DFT results

Within r2SCAN, tetragonal Fe8Co7B2 (space group P4/mbm) is found to have a misfit strain for the best simple symmetry-preserving match to GaAs(001) of 1.6 %.